formula & space group & theory & result \\
\hline
MnV4PtC2 & Immm & HSE06 hybrid DFT & unit-cell volume 173.9 Å³; number of formula units Z 2 \\
dimolybdenum phosphide & P2$_1$/m, monoclinic & r2SCAN meta-GGA & unit-cell volume 88.92 Å³; number of atoms in the cell 6; volume per atom 14.82 Å³ \\
Cs$_2$LiBiCl$_6$ & Fm$\bar{3}$m, cubic & WC & unit-cell volume (40 atoms) 1162 Å³ \\
V5Mo4Al & C2/m & r²SCAN+rVV10 & unit-cell volume (20 atoms) 284.4 Å³ \\
Al$_4$PNSb$_2$ & I$\bar{4}$2m, tetragonal & MACE-MPA-0 (machine-learned potential) & unit-cell volume (32 atoms) 679.5 Å³ \\
PtIn$_6$Ge$_2$O$_9$ & Fm$\bar{3}$m, cubic & r2SCAN meta-GGA & unit-cell volume 1030 Å³; number of formula units Z 4 \\
Rb$_4$ZnP$_2$ & R$\bar{3}$m, rhombohedral & MACE-MPA-0 (machine-learned potential) & unit-cell volume (hexagonal axes) 819.9 Å³; number of formula units Z 3 \\
CdN$_6$ & C2, monoclinic & DFT (PBEsol) & unit-cell volume 409.1 Å³; number of formula units Z 4 \\
NaDyTe$_2$ & R$\bar{3}$m, rhombohedral & r²SCAN+rVV10 & unit-cell volume (hexagonal axes, 12 atoms) 370.9 Å³ \\
K$_2$TaNbO$_6$ & Amm2, orthorhombic & SevenNet-0 (machine-learned potential) & unit-cell volume (20 atoms) 411.1 Å³ \\
Li$_2$CdGeSe$_4$ & I$\bar{4}$2m, tetragonal & HSEsol & unit-cell volume 381.0 Å³; number of atoms in the cell 16; volume per atom 23.81 Å³ \\
Ba$_2$ZnNiO$_5$ & Amm2, orthorhombic & r²SCAN+U & unit-cell volume 527.0 Å³; number of atoms in the cell 36; volume per atom 14.64 Å³ \\
Rb2TiMoF6 & Fm-3m & DFT (PBE) & unit-cell volume (40 atoms) 635.2 Å³ \\
Cu3Ni2SbO6 & C2/m & r2SCAN meta-GGA & unit-cell volume 278.4 Å³; number of atoms in the cell 24 \\
RuNb$_3$O$_{10}$ & I4/mmm, tetragonal & r2SCAN meta-GGA & unit-cell volume (112 atoms) 1544 Å³ \\
Ir$_4$C & Pm$\bar{3}$m, cubic & DFT-LDA & unit-cell volume 64.20 Å³; number of formula units Z 1 \\